Calculated properties

| compound | space group | method | real part of the dielectric function at 633 nm | optical dielectric constant (imaginary part, 633 nm) |
|---|---|---|---|---|
| CaIrPtGa2 | #129 | r2SCAN | -4.5 | 22 |